Computed values

Q: What does rev-vdW-DF2 give for Ge2As2Te5 (space group P-3m1)?
A: The net magnetic moment is 0.00 μB per formula unit.

Task: estimate the PW91 result for xifengite (Fe5Si3) (remark: other calculations of this phase find no net moment).
Answer: net magnetic moment 7.24 μB per formula unit

Q: What does DFT-r2SCAN give for LiNi6Ag2F18 (space group P321) (remark: another spin order may be lower)?
A: The net magnetic moment is 3.00 μB per formula unit.

Task: estimate the DFT-PBEsol result for MnCu5 (space group Amm2) (remark: not the ground state).
Answer: net magnetic moment 3.61 μB per formula unit